## NaGd2CuS4 (Cmcm), 155Gd Mössbauer spectrum
r²SCAN results
isomer shift against a source in SmPd3 (Gd): 0.53 mm/s
quadrupole coupling (Gd): -0.80 mm/s
field gradient Vzz (Gd): -1.82 ×10²¹ V/m²
field gradient's asymmetry (Gd): 0.27